1. Sr₃CuFe₂O₈ (space group Pmmm), (010) surface plane, CuFe₂O₅-terminated, with Sr₃O₃ beneath and, on the other side, Sr₃O₃-terminated, with CuFe₂O₅ beneath: r²SCAN average surface energy 1.13 J/m2, half the trace of the mean surface stress tensor (tensile positive) 2.5 N/m
2. Y2Zr3Zn2 (space group R3m), (0001) surface, ending in Y over 2 Zr and, on the other side, ending in Zn over Y: r²SCAN average surface energy 1.28 J/m2, half the trace of the mean surface stress tensor (tensile positive) 0.6 N/m
3. Ca2Fe2Ge2C (space group C2/m), (100) surface, ending in Ca over C and, on the other side, ending in Ge over Fe: r²SCAN average surface energy 1.48 J/m2, half the trace of the mean surface stress tensor (tensile positive) 0.6 N/m
4. NiPdAs (space group P-62m), (0001) surface plane, Ni₃As₂-terminated, with Pd₃As beneath and, on the other side, Pd₃As-terminated, with Ni₃As₂ beneath: r²SCAN average surface energy 1.07 J/m2, half the trace of the mean surface stress tensor (tensile positive) 1.6 N/m
5. Ba₂La₃Si₇ (space group P-62m), (11-20) surface plane, terminated by half a layer of La, with Ba₂Si beneath and, on the other side, terminated by half a layer of La, with La beneath: r²SCAN average surface energy 0.94 J/m2, half the trace of the mean surface stress tensor (tensile positive) 0.9 N/m
6. Ti₂AlN (space group R-3m), (10-11) surface plane, Al-terminated, with Ti beneath and, on the other side, Ti-terminated, with N beneath: r²SCAN average surface energy 2.15 J/m2, half the trace of the mean surface stress tensor (tensile positive) 0.9 N/m
7. CaCr2Al20 (space group Fd-3m), (100) surface, ending in Ca (out of CaAl4) over 4 Al and, on the other side, ending in 2 Al over 4 Al (out of CaAl4) and 2 Al: r²SCAN average surface energy 1.09 J/m2, half the trace of the mean surface stress tensor (tensile positive) 2.4 N/m
8. Mg5AgIn4 (space group P4/mmm), (001) surface, ending in Mg over In, Mg and Ag and, on the other side, ending in In over Mg, In, Mg, In, Mg and Ag: r²SCAN average surface energy 0.78 J/m2, half the trace of the mean surface stress tensor (tensile positive) 0.6 N/m
9. Zr₅AlSb₃ (space group P6₃/mcm), (10-11) surface plane, Al-terminated, with Zr beneath and, on the other side, Zr-terminated, with Sb beneath: r²SCAN average surface energy 1.54 J/m2, half the trace of the mean surface stress tensor (tensile positive) 1.8 N/m
10. NbVCr (space group Imma), (011) surface, ending in VCr2 over Nb and, on the other side, ending in Nb over V: r²SCAN average surface energy 2.96 J/m2, half the trace of the mean surface stress tensor (tensile positive) 1.4 N/m
11. LaNb₇O₁₉ (space group P321), (10-11) surface plane, terminated by half a layer of O, with O, La₂NbO, O, 2 O and O beneath and, on the other side, terminated by half a layer of O, with O, NbO₂, Nb, NbO, O, 2 O, O, Nb₂O₃ and O beneath: r²SCAN average surface energy 1.03 J/m2, half the trace of the mean surface stress tensor (tensile positive) 0.7 N/m
12. Ca10Al6Ge9 (space group R-3m), (10-11) surface, ending in half a plane of Al over Ca2Al2 and, on the other side, ending in half a plane of Al over 2 Ca: r²SCAN average surface energy 0.90 J/m2, half the trace of the mean surface stress tensor (tensile positive) 0.5 N/m
13. BaV₈O₁₆ (space group P-1), (011) surface plane, Ba-terminated, with 2 O beneath and, on the other side, terminated by 2 O, with 2 V beneath: r²SCAN average surface energy 0.88 J/m2, half the trace of the mean surface stress tensor (tensile positive) -0.8 N/m
14. CuZnCr₄Se₈ (space group F-43m), (100) surface plane, Cu-terminated, with 2 Se beneath and, on the other side, terminated by 2 Se, with Cr₂Se₂ beneath: r²SCAN average surface energy 0.59 J/m2, half the trace of the mean surface stress tensor (tensile positive) 0.6 N/m
15. AgCuIn₂Se₄ (space group I-4), (101) surface plane, Se-terminated, with In beneath and, on the other side, Cu-terminated, with Se and Ag beneath: r2SCAN+rVV10 average surface energy 0.50 J/m2, half the trace of the mean surface stress tensor (tensile positive) 0.2 N/m
16. Zr2Se (space group Pnnm), (110) surface, ending in Zr over Se, Se (out of Zr2Se2) and Zr2Se and, on the other side, ending in Se over Zr, Zr2Se (out of Zr2Se2) and Zr: r²SCAN average surface energy 1.40 J/m2, half the trace of the mean surface stress tensor (tensile positive) 1.1 N/m
17. Ba2BiIr3O12 (space group C2/m), (20-1) surface, ending in Bi over Ba and, on the other side, ending in Ba over O: r²SCAN average surface energy 0.64 J/m2, half the trace of the mean surface stress tensor (tensile positive) -0.5 N/m
18. Ca₅Al₂Bi₆ (space group Pbam), (120) surface plane, Ca-terminated, with CaBi beneath and, on the other side, CaBi-terminated, with 2 Bi beneath: r2SCAN+rVV10 average surface energy 0.56 J/m2, half the trace of the mean surface stress tensor (tensile positive) 0.5 N/m
19. La2Ir3Ge5 (space group Ibam), (110) surface, ending in Ge over 2 Ir and, on the other side, ending in La over 2 Ge: r²SCAN average surface energy 1.35 J/m2, half the trace of the mean surface stress tensor (tensile positive) 1.0 N/m
20. BaLaPt₂Zn₂ (space group P-3m1), (0001) surface plane, Zn-terminated, with Pt beneath and, on the other side, Ba-terminated, with Zn beneath: r²SCAN average surface energy 0.78 J/m2, half the trace of the mean surface stress tensor (tensile positive) 0.5 N/m
21. MgHgSn₂As₄ (space group I-4), (001) surface plane, terminated by half a layer of As, with HgSn beneath and, on the other side, terminated by half a layer of As, with MgSn beneath: r2SCAN+rVV10 average surface energy 0.73 J/m2, half the trace of the mean surface stress tensor (tensile positive) 1.0 N/m
22. SmIr₃B₂ (space group P6/mmm), (10-11) surface plane, Ir-terminated, with B beneath and, on the other side, B-terminated, with SmIr₂ beneath: r²SCAN average surface energy 1.85 J/m2, half the trace of the mean surface stress tensor (tensile positive) 0.3 N/m